Crystal & Space group & Method & Remark & Result \\
\hline
hexagonal close-packed sodium & - & PET-OMAD-S (machine-learned potential) & - & unit cell volume 72.84 Å³; number of atoms in the cell 2; volume per atom 36.42 Å³ \\
hexagonal AlNb & P6$_{3}$/mmc, hexagonal & DFT-LDA & - & unit cell volume (4 atoms) 66.24 Å³ \\
tetragonal Co$_{2}$Fe$_{3}$Pt & P4/mmm, tetragonal & revTPSS & - & unit cell volume (6 atoms) 71.35 Å³; volume per atom 11.89 Å³ \\
tetragonal F$_{2}$O$_{2}$Te & P4/mmm, tetragonal & r2SCAN+rVV10 & - & unit cell volume 89.70 Å³; number of formula units Z 1 \\
monoclinic HfO$_{8}$TiZr$_{2}$ & Cm, monoclinic & PET-OMat-S+D3(BJ) (machine-learned potential) & - & unit cell volume 325.6 Å³; number of formula units Z 2 \\
cubic BST50 & Fm$\bar{3}$m, cubic & GGA-PBE & - & unit cell volume (40 atoms) 507.9 Å³ \\
rhombohedral GaO$_{3}$Sc & R3c, rhombohedral & GGA-PBE & - & unit cell volume (hexagonal axes) 331.3 Å³; number of formula units Z 6; volume per atom 11.04 Å³ \\
rhombohedral Pt$_{5}$W & R32, rhombohedral & r²SCAN & - & unit cell volume (hexagonal axes, 18 atoms) 274.4 Å³ \\
In4PAs2Sb & R3m & HISS+SOC & - & unit cell volume (hexagonal axes, 24 atoms) 688.0 Å³ \\
tetragonal germanium disulfide & I$\bar{4}$2d, tetragonal & r²SCAN & - & unit cell volume (Z = 4) 289.2 Å³ \\
orthorhombic AsIn$_{4}$P$_{3}$ & Pmm2, orthorhombic & r²SCAN & - & unit cell volume (8 atoms) 211.1 Å³ \\
tetragonal CoFeS$_{2}$ & P$\bar{4}$m2, tetragonal & DFT-LDA & - & unit cell volume (4 atoms) 59.24 Å³ \\
orthorhombic PdSi$_{3}$Ti$_{2}$V$_{2}$ & Pmmm, orthorhombic & PET-OMAD-S (machine-learned potential) & doubtful: it relaxed to a cell whose proportions differ from the given one's by over 8% & unit cell volume (Z = 1) 107.7 Å³ \\
monoclinic N$_{8}$Si$_{3}$Zr$_{3}$ & Pm, monoclinic & MACE-MPA-0+D3(BJ) (machine-learned potential) & - & unit cell volume 189.4 Å³; number of atoms in the cell 14 \\
rhombohedral gallium germanium telluride & R$\bar{3}$m, rhombohedral & r2SCAN+rVV10 & - & unit cell volume (hexagonal axes) 499.1 Å³; number of atoms in the cell 18; volume per atom 27.73 Å³ \\
monoclinic Ag$_{2}$Al$_{2}$Se$_{3}$Te & Pm, monoclinic & MS1 & - & unit cell volume 213.0 Å³; number of formula units Z 1 \\